According to r2SCAN, AlSiS₃ (space group R3̄) has a unit cell volume (hexagonal axes) of 604.5 Å³, a number of atoms in the cell of 30 and a volume per atom of 20.15 Å³. At the r2SCAN level, HfNbC2 (space group P4/mmm) shows a unit-cell volume (4 atoms) of 47.38 Å³. At the r2SCAN level, Nb₅Ni (space group P4/mmm) shows a unit cell volume (6 atoms) of 100.6 Å³. According to rVV10, SnF4 (space group C2/c) has a volume of the unit cell of 239.7 Å³ and a number of formula units Z of 4. According to PBEsol+D3(BJ), SnH₃Br (space group Cmc2₁) has a conventional cell volume (20 atoms) of 339.6 Å³. According to PET-OMAD-S (machine-learned potential), MgCu₂PbSe₄ (space group I4̄) has a volume of the unit cell (Z = 2) of 388.7 Å³. At the rev-vdW-DF2 level, Zr₂GaC (space group P6₃/mmc) shows a unit cell volume (8 atoms) of 135.1 Å³ and a volume per atom of 16.89 Å³. At the HSE06 level, AgAl₃As₂Se₂ (space group P4̄m2) shows a unit-cell volume (Z = 1) of 190.7 Å³. According to HSE06+D3, C13H10N4Se5 (space group C2) (remark: doubtful: the cells may differ in a second way, such as a distortion that only some of them made, so their differences needn't come from the stated change) has a conventional cell volume of 829.4 Å³ and a number of formula units Z of 2. At the r2SCAN+rVV10 level, C10H12F2O2S (space group P21) shows a volume of the conventional unit cell of 497.9 Å³, a number of formula units Z of 2 and a volume per atom of 9.220 Å³. According to PET-OMat-S (machine-learned potential), Hg2Mg2S3Te (space group P4mm) has a cell volume (8 atoms) of 187.8 Å³. According to r2SCAN, In5NSb4 (space group Cmmm) has a cell volume V (20 atoms) of 524.9 Å³. According to PBEsol, Pd₇Tl (space group I4/mmm) has a cell volume of 244.8 Å³ and a number of atoms in the cell of 16. According to r2SCAN, Mn₂NbS₆ (space group C2/m) has a unit cell volume of 356.8 Å³, a number of formula units Z of 2 and a volume per atom of 19.82 Å³. According to r2SCAN, Au2CdZn (space group I4/mmm) has a unit-cell volume of 139.0 Å³ and a number of atoms in the cell of 8. At the r2SCAN level, SnBi (space group I-4m2) shows a volume of the unit cell of 123.5 Å³ and a number of formula units Z of 2. At the r2SCAN level, alpha-MoO₃ shows a unit cell volume (16 atoms) of 208.0 Å³ and a volume per atom of 13.00 Å³. According to PET-OMat-S (machine-learned potential), SiGe₅N₈ (space group Pm) has a cell volume V (14 atoms) of 172.7 Å³. At the rev-vdW-DF2 level, HfZr2N3 (space group I4/mmm) shows a volume of the unit cell (12 atoms) of 143.1 Å³ and a volume per atom of 11.93 Å³. At the r2SCAN+rVV10 level, Rb₂HgF₄ (space group Cmce) shows a volume of the conventional unit cell (Z = 4) of 560.0 Å³ and a volume per atom of 20.00 Å³. At the PBE level, Heusler TiAlRu2 (space group Fm-3m) shows a volume of the unit cell of 226.0 Å³, a number of formula units Z of 4 and a volume per atom of 14.12 Å³. At the PBE level, HfNbSi₂ (space group Pmmn) shows a conventional cell volume of 134.8 Å³ and a number of formula units Z of 2. According to MACE-MPA-0+D3(BJ) (machine-learned potential), ilmenite LiNbO₃ has a volume of the unit cell (hexagonal axes, 30 atoms) of 338.7 Å³ and a volume per atom of 11.29 Å³. At the r2SCAN level, Au₄Al (space group P2₁3) shows a unit cell volume (20 atoms) of 339.8 Å³.